Simulation summary

Formula & Symmetry & Functional & Remark & Result \\
\hline
CuGeAs₂ & I4̄2d, No. 122 & GGA-PBEsol & - & unit cell volume (Z = 4) 336.6 Å³ \\
AlCaCsTe₃ & Cmcm, No. 63 & r²SCAN+rVV10 & - & unit cell volume 895.4 Å³; number of formula units Z 4; volume per atom 37.31 Å³ \\
Mo₂ZrHf & P4/mmm, No. 123 & WC & - & unit cell volume 71.64 Å³; number of formula units Z 1 \\
Ba2Sb & I4/mmm & PET-OMAD-S (machine-learned potential) & - & unit cell volume (Z = 4) 494.7 Å³ \\
AlMn & P4/mmm, No. 123 & mBEEF & doubtful & unit cell volume 27.80 Å³; number of atoms in the cell 2; volume per atom 13.90 Å³ \\
Sr₄Ba₂Te₅S & P1̄, No. 2 & GGA-PBEsol & - & unit cell volume (Z = 1) 436.3 Å³ \\
LiNb(BO3)2 & R-3 & r²SCAN & - & unit cell volume (hexagonal axes, Z = 3) 295.2 Å³ \\
TiSSe & P3m1, No. 156 & vdW-DF-cx & - & unit cell volume (Z = 1) 59.09 Å³ \\
Ga₂Al₃CoSc₃ & P6̄2m, No. 189 & LDA & - & unit cell volume (9 atoms) 144.6 Å³ \\
Ge₃Pb₄C₃ & R3m, No. 160 & PET-MAD-S 1.6 (machine-learned potential) & - & unit cell volume (hexagonal axes, 30 atoms) 657.4 Å³ \\
Ag₂BaGeS₄ & I4̄2m, No. 121 & r²SCANh & - & unit cell volume (16 atoms) 379.2 Å³ \\
ReBiO₄ & Cmcm, No. 63 & r²SCAN & - & unit cell volume 318.7 Å³; number of formula units Z 4 \\
La₂C₂Te & C2/c, No. 15 & HSE & - & unit cell volume (20 atoms) 474.6 Å³; volume per atom 23.73 Å³ \\
Sb4Se3Te3 & Pm & PBE+D3(BJ) & - & unit cell volume (20 atoms) 589.7 Å³ \\
Sn₃Ge₃N₈ & Imm2, No. 44 & GGA-PBE & - & unit cell volume 335.8 Å³; number of formula units Z 2 \\
BiAuO₂ & P2₁/m, No. 11 & MACE-MPA-0 (machine-learned potential) & - & unit cell volume (8 atoms) 145.8 Å³; volume per atom 18.22 Å³ \\